DFT results

PBEsol predicts that VFeNi2 (P4/mmm) (remark: doubtful) has a unit cell volume of 43.15 Å³, a number of formula units Z of 1 and a volume per atom of 10.79 Å³.

r2SCAN+SOC predicts that hexagonal GaPt2 (P63/mmc, No. 194) has a unit cell volume of 89.88 Å³ and a number of formula units Z of 2.

vdW-DF-cx gives tetragonal CCl4 (I-42m, No. 121) a volume of the conventional unit cell of 260.8 Å³ and a number of formula units Z of 2.

HSE06 predicts that LaCuOS (P4/nmm) has a volume of the unit cell of 135.9 Å³ and a number of formula units Z of 2.

r2SCAN+rVV10 predicts that Be (R-3m) has a conventional cell volume (hexagonal axes) of 118.5 Å³, a number of atoms in the cell of 15 and a volume per atom of 7.900 Å³.

r²SCAN gives orthorhombic KNbO3 (Ima2, No. 46) a unit cell volume of 597.2 Å³ and a number of formula units Z of 8.

r²SCAN gives Ba7Pd4Pt (Cm) a unit cell volume (Z = 2) of 879.6 Å³ and a volume per atom of 36.65 Å³.

SevenNet-l3i5 (machine-learned potential) predicts that rhombohedral KN3O6Zn (R3, No. 146) has a unit cell volume (hexagonal axes) of 432.6 Å³ and a number of atoms in the cell of 33.

MACE-MPA-0 (machine-learned potential) predicts that tetragonal Cu2In (I4/mmm, No. 139) has a unit cell volume of 91.92 Å³, a number of atoms in the cell of 6 and a volume per atom of 15.32 Å³.

optB88-vdW predicts that hexagonal HfMoN2 (P-6m2, No. 187) has a unit cell volume (4 atoms) of 43.67 Å³.

r²SCAN predicts that Fe3Al (Fm-3m) has a unit cell volume of 193.6 Å³ and a number of formula units Z of 4.

r2SCAN+rVV10 gives monoclinic CrS6Tl3U2 (C2/m, No. 12) a volume of the unit cell of 600.5 Å³ and a number of formula units Z of 2.

r²SCAN gives hexagonal Ba5Ga5Pb (P-6m2, No. 187) a cell volume V of 345.1 Å³, a number of atoms in the cell of 11 and a volume per atom of 31.37 Å³.

r²SCAN predicts that tetragonal P4SiSnZn2 (I-4, No. 82) has a unit cell volume (16 atoms) of 331.2 Å³ and a volume per atom of 20.70 Å³.

r²SCAN gives tetragonal LaSTe (P4/nmm, No. 129) a unit cell volume (Z = 2) of 164.6 Å³.

GFN1-xTB (tight binding) gives TaSi3C4 (P3m1) a cell volume (8 atoms) of 95.20 Å³ and a volume per atom of 11.90 Å³.

rev-vdW-DF2 gives hexagonal Ni2SbTe2 (P63/mmc, No. 194) a conventional cell volume (10 atoms) of 208.6 Å³ and a volume per atom of 20.86 Å³.

SevenNet-0 (machine-learned potential) gives monoclinic Ge2SSeTe2 (C2/m, No. 12) (remark: doubtful: it relaxed to a cell whose proportions differ from the given one's by over 8%) a cell volume of 643.5 Å³ and a number of atoms in the cell of 24.

B3PW91 gives tetragonal Al2CdO4 (P-42m, No. 111) a unit-cell volume of 92.71 Å³, a number of atoms in the cell of 7 and a volume per atom of 13.24 Å³.

SCAN+rVV10 gives orthorhombic AgAuBaMg2 (Fmm2, No. 42) a unit cell volume (Z = 4) of 498.4 Å³.

PBEsol gives BaMg2P2 (P-3m1) a volume of the unit cell (5 atoms) of 122.4 Å³ and a volume per atom of 24.49 Å³.

r²SCAN predicts that orthorhombic CN2V2Zr (Imm2, No. 44) has a unit-cell volume (12 atoms) of 120.9 Å³.

r2SCAN+rVV10 gives Tl4BaSnTe4 (R-3m) a volume of the conventional unit cell (hexagonal axes, 30 atoms) of 1073 Å³ and a volume per atom of 35.76 Å³.

PET-OMAD-S (machine-learned potential) gives rhombohedral As4CdIn4S (R3m, No. 160) a volume of the conventional unit cell (hexagonal axes, Z = 3) of 829.4 Å³.